Simulation summary

CuGaTe₂(103) covered by SrMg₂Bi₂(101̄1)
functional: r²SCAN+rVV10 with HSE06 band edges
CBO (SrMg₂Bi₂ − CuGaTe₂): -0.39 eV

GaSb(110) covered by CuGaTe₂(110)
functional: r²SCAN+rVV10
remark: this method missed its lab check
CBO (CuGaTe₂ − GaSb): 0.21 eV

CuInSe₂(110) covered by CuGaTe₂(110)
functional: r²SCAN+rVV10
remark: this method missed its lab check
CBO (CuGaTe₂ − CuInSe₂): 0.97 eV

InP(100) covered by cubic CdS(100), lattice match 2
functional: r²SCAN+rVV10 with dielectric-dependent hybrid r²SCAN band edges
remark: this method missed its lab check
CBO (CdS − InP): 0.24 eV
experimental value: the interface of CdS with InP: conduction band offset = 0.56 eV (in size, p-InP on N-CdS, C-V intercept)